hafnium titanium nitride HfTi$_2$N$_2$ in No. 71, 2.5 GPa; DFT (r2SCAN); lowest Γ-point phonon frequency excluding acoustic modes (imaginary reported as negative) 154.7 cm-1
ScMg5In6 in Immm; DFT (r2SCAN); imaginary part of the interband dielectric function at 3 eV 14; imaginary part of the interband dielectric function at 5 eV 2.4
C$_5$H$_4$O$_4$ in No. 63; hybrid DFT (HSE06); optical dielectric constant 2.40; refractive index 1.55; n$_{max}$ − n$_{min}$ 0.203; electronic zero-frequency reflectivity R(0) 0.047; electronic polarizability 9.68 Å³ per formula unit
Zr-Rh-Pt-In compound ZrRhPtIn in No. 119; DFT (r2SCAN); imaginary part of the interband dielectric function at 3 eV 20; imaginary part of the interband dielectric function at 5 eV 13